Calculated properties

r2SCAN+rVV10 gives CsSm2Ag3Te5 in Cmcm, #63 (remark: 4f levels left out) a ΔE_hull of 0.0 meV/atom, a density of 6.71 g/cm^3 and a formation energy with SOC of -1.055 eV per atom. r2SCAN predicts that zirconium dissolved at low concentration in D03 TaW3 (remark: it replaces Ta; with a chemical potential of -0.29 eV for the replaced atom) has a ΔH_sol (elemental solute reference) of 0.56 eV. r2SCAN+rVV10 gives In3AsS6 in C2/m an enthalpy of formation of -0.60 eV per atom. r2SCAN gives rhombohedral GaMo4Se8 a Pugh ratio (K/G) of 1.69, a longitudinal elastic wave velocity (v_l) of 4.72 km/s, a transverse speed of sound of 2.71 km/s, an average sound speed v_avg of 3.01 km/s, a Debye temperature T_D of 327 K and a κ_L,min of 0.75 W/m·K. MACE-MPA-0 (machine-learned potential) gives Co4AgAl5 in P4/mmm, #123 a mean atomic volume of 12.4 Å³/atom. r2SCAN predicts that VIr4Ga3 in I4/mmm, #139 has a small-sphere absorption in water over the 400–700 nm range of 9.7 μm²/μm³ and a small-sphere absorption in water over the 700–1350 nm range of 3.3 μm²/μm³. PBEsol+D3 gives bismuthinite (bismuth sulphide) (external pressure of 4 GPa) a calculated smallest direct gap of 1.096 eV. In the lab, Bi2S3 (Pnma) shows a smallest direct gap of 1.7 eV (electrodeposited film). r2SCAN+rVV10 with HSE06 band edges gives oxygen incorporated on the bromine sublattice (O_Br) in zinc(II) bromide in I41/acd, #142 (defect on 16d at 0, 0.25, 0.0, under the growth conditions where it forms most easily) an E_form at the VBM (q = 0) of 2.62 eV and an E_form at the VBM (q = -1) of 4.52 eV.